CoRhTaZn (space group F-43m), +3.6% biaxial strain in (110), no Poisson relaxation
functional: PBEsol+DMFT
electronic heat capacity coefficient γ: 15.704 mJ/(mol K²)

LiCaGe2 (space group Pnma)
functional: ab initio molecular dynamics (r2SCAN, at a learned potential's melting point)
heat of fusion by ab initio dynamics: 77.6 kJ/mol
change of volume on melting: 5.6 %
volume of the crystal at the calculated melting point, by ab initio dynamics: 22.59 Å³ per atom
density of the melt at the calculated melting point, by ab initio dynamics: 3.35 g/cm³
density of states at the Fermi level of the melt at the calculated melting point, by ab initio dynamics: 0.33 per eV and atom

Y7Zn (space group P4/mmm)
functional: DFT-r2SCAN
energy above hull: 41 meV/atom
cohesive energy: 3.85 eV/atom
states at Fermi level: 0.94 per eV per atom
unenhanced Sommerfeld coefficient: 17.76 mJ/(mol K²)
density: 4.64 g/cm³

SrZn3As3 (space group P63/m)
functional: r2SCAN+rVV10
energy above hull: 140 meV/atom
cohesive energy: 2.81 eV/atom
states at Fermi level: 0.37 per eV per atom
unenhanced Sommerfeld coefficient: 6.09 mJ/(mol K²)
density: 4.93 g/cm³

AgTi2Zr3 (110) surface (space group P4/mmm), slab thickness = 8.7 Å
functional: PBEsol+DMFT
electronic heat capacity coefficient γ: 30.084 mJ/(mol K²)

STe5Y6 (space group C2/m)
functional: r2SCAN+rVV10
energy above hull: 21 meV/atom
cohesive energy: 5.16 eV/atom
states at Fermi level: 0.17 per eV per atom
unenhanced Sommerfeld coefficient: 4.9 mJ/(mol K²)
density: 6.00 g/cm³
formation energy with spin-orbit coupling: -1.684 eV/atom

CaLaPt2Zn4 (space group Amm2)
functional: DFT-r2SCAN
energy above hull: 34 meV/atom
cohesive energy: 3.61 eV/atom
states at Fermi level: 0.48 per eV per atom
unenhanced Sommerfeld coefficient: 9.04 mJ/(mol K²)
density: 8.83 g/cm³
formation energy with spin-orbit coupling: -0.690 eV/atom

AsNiO4 (space group I4_1md)
functional: r2SCAN+U
isochoric heat capacity (50 K): 7.2 J/(mol K)
isochoric heat capacity (100 K): 31.8 J/(mol K)
isochoric heat capacity (200 K): 76.8 J/(mol K)
isochoric heat capacity (298 K): 105.0 J/(mol K)
isochoric heat capacity (600 K): 135.6 J/(mol K)
isochoric heat capacity (1000 K): 144.0 J/(mol K)

Al18Mg3Mo2 (space group Fd-3m)
functional: DFT-r2SCAN
isochoric heat capacity (50 K): 74 J/(mol K)
isochoric heat capacity (100 K): 262 J/(mol K)
isochoric heat capacity (200 K): 451 J/(mol K)
isochoric heat capacity (298 K): 513 J/(mol K)
isochoric heat capacity (600 K): 557 J/(mol K)
isochoric heat capacity (1000 K): 568 J/(mol K)

Co3Er2Ge5 (space group C2/c)
functional: DFT-r2SCAN
energy above hull: 0.0 meV/atom
states at Fermi level: 0.40 per eV per atom
unenhanced Sommerfeld coefficient: 9.4 mJ/(mol K²)
density: 9.20 g/cm³
net moment without 4f moments: 1.28 μB per formula unit

SnTiZr (space group I4/mmm)
functional: PBEsol+DMFT
electronic heat capacity coefficient γ: 11.769 mJ/(mol K²)

a-Hf0.54Ta0.46Ox
functional: r2SCAN+rVV10
remark: a learned potential made the glass
vibrational entropy at 300 K: 2.42 k_B per atom
zero-point energy: 70.1 meV/atom

Ba2OTe (space group P4/nmm)
functional: r2SCAN+rVV10
isochoric heat capacity (50 K): 48.4 J/(mol K)
isochoric heat capacity (100 K): 73.2 J/(mol K)
isochoric heat capacity (200 K): 90.0 J/(mol K)
isochoric heat capacity (298 K): 94.8 J/(mol K)
isochoric heat capacity (600 K): 98.4 J/(mol K)
isochoric heat capacity (1000 K): 99.2 J/(mol K)

Fe2Pt2Rh3 (space group Cmmm)
functional: DFT-r2SCAN
energy above hull: 113 meV/atom
cohesive energy: 5.41 eV/atom
states at Fermi level: 0.92 per eV per atom
unenhanced Sommerfeld coefficient: 15.26 mJ/(mol K²)
density: 13.67 g/cm³
formation energy with spin-orbit coupling: -0.109 eV/atom

AgCu2S4Ta (space group P-42m)
functional: DFT-r2SCAN
isochoric heat capacity (50 K): 59.2 J/(mol K)
isochoric heat capacity (100 K): 112.8 J/(mol K)
isochoric heat capacity (200 K): 164.0 J/(mol K)
isochoric heat capacity (298 K): 181.6 J/(mol K)
isochoric heat capacity (600 K): 194.4 J/(mol K)
isochoric heat capacity (1000 K): 197.6 J/(mol K)

Ga2GeIr (space group Cmcm)
functional: DFT-r2SCAN
energy above hull: 137 meV/atom
cohesive energy: 4.41 eV/atom
states at Fermi level: 0.26 per eV per atom
unenhanced Sommerfeld coefficient: 2.44 mJ/(mol K²)
density: 10.28 g/cm³
formation energy with spin-orbit coupling: -0.232 eV/atom